With r2SCAN with HSE06 band edges, we obtain for a N_Se center in orthorhombic Cu2MgSiSe2S2 in Fmm2 (in the growth limit that most favours this defect) (remark: further charges may be stable) a formation energy with Fermi level at valence band top (charge 0) of 2.45 eV and a formation energy with Fermi level at valence band top (charge -1) of 3.11 eV.
Calculations on a Vac_Ga center in monoclinic Ga2Si2O7 in P21/c (in the growth limit that most favours this defect) with r2SCAN with HSE06 band edges yield a formation energy with Fermi level at valence band top (charge +2) of 3.18 eV, a formation energy with Fermi level at valence band top (charge +1) of 4.25 eV, a formation energy with Fermi level at valence band top (charge 0) of 6.51 eV, a formation energy with Fermi level at valence band top (charge -1) of 8.61 eV, a formation energy with Fermi level at valence band top (charge -2) of 10.20 eV and a formation energy with Fermi level at valence band top (charge -3) of 13.46 eV.
With r2SCAN+rVV10 with HSE06 band edges, we obtain for Cl on Se's site in ZrSe3 in P21/m (site 2e at 0.74 0.25 0.45, in the growth that favours it most) (remark: further charges may be stable) a formation energy with Fermi level at valence band top (charge +1) of -0.05 eV and a formation energy with Fermi level at valence band top (charge 0) of 0.94 eV.
Calculations on a F_S center in monoclinic FePS in P21/c (in the growth limit that most favours this defect) with r2SCAN with HSE06 band edges yield a formation energy with Fermi level at valence band top (charge +1) of 1.81 eV, a formation energy with Fermi level at valence band top (charge 0) of 2.36 eV and a formation energy with Fermi level at valence band top (charge -1) of 3.70 eV.
With r2SCAN with HSE06 band edges, we obtain for a H_i center in chalcopyrite-type CuPN2 (chemical potentials set by the host's decomposition products) (remark: further charges may be stable) a formation energy with Fermi level at valence band top (charge +1) of 0.73 eV, a formation energy with Fermi level at valence band top (charge 0) of 2.94 eV and a formation energy with Fermi level at valence band top (charge -1) of 5.10 eV.
Calculations on a Vac_Ga center in tetragonal AgGaSiSe4 in I-4 (in the growth limit that most favours this defect) with r2SCAN+rVV10 with HSE06 band edges (remark: further charges may be stable) yield a formation energy with Fermi level at valence band top (charge -3) of 5.61 eV.
Calculations on a Te_Sb center in triclinic SrSbS2F in P-1 (2i, frac. coords. 0.23 0.96 0.37, growth conditions minimizing the defect's E_form) with r2SCAN+rVV10 with HSE06 band edges yield a formation energy with Fermi level at valence band top (charge +1) of -1.01 eV and a formation energy with Fermi level at valence band top (charge -1) of 1.69 eV.
Calculations on a Vac_O center in tetragonal MgHfMoO6 in P42nm (Wyckoff position 4c at (0.21, 0.21, 0.17), growth conditions giving the defect its lowest formation energy) with r2SCAN with HSE06 band edges (remark: further charges may be stable) yield a formation energy with Fermi level at valence band top (charge +2) of -3.56 eV and a formation energy with Fermi level at valence band top (charge +1) of -1.36 eV.
With r2SCAN+rVV10 with HSE06 band edges, we obtain for Hg on Se's site in Hg4BeSe5 in I-4 (site 8g at 0.08 0.82 0.79, in the growth that favours it most) a formation energy with Fermi level at valence band top (charge +2) of -0.20 eV, a formation energy with Fermi level at valence band top (charge +1) of 0.41 eV and a formation energy with Fermi level at valence band top (charge 0) of 1.02 eV.
Calculations on a Vac_Y center in monoclinic YSc2In3Se6 in C2/m (in the growth limit that most favours this defect) with r2SCAN+rVV10 with HSE06 band edges yield a formation energy with Fermi level at valence band top (charge 0) of 0.53 eV, a formation energy with Fermi level at valence band top (charge -1) of 0.53 eV, a formation energy with Fermi level at valence band top (charge -2) of 0.54 eV and a formation energy with Fermi level at valence band top (charge -3) of 0.56 eV.
With r2SCAN with HSE06 band edges, we obtain for C on O's site in La2MoO6 in I41/acd (site 32g at 0.17 0.08 0.84, in the growth that favours it most) a formation energy with Fermi level at valence band top (charge +4) of -2.27 eV, a formation energy with Fermi level at valence band top (charge +3) of -1.22 eV, a formation energy with Fermi level at valence band top (charge +1) of 1.39 eV and a formation energy with Fermi level at valence band top (charge 0) of 3.37 eV.
With r2SCAN with HSE06 band edges, we obtain for a Ba_K center in tetragonal K4Nb8SiO18(PO4)4 in P-4m2 (lattice site 1a (0 0 0), growth environment most favourable for its incorporation) (remark: further charges may be stable; By its imaginary polar vibration the perfect crystal would distort at 0 K, and these numbers are for the undistorted form) a formation energy with Fermi level at valence band top (charge +1) of -2.81 eV.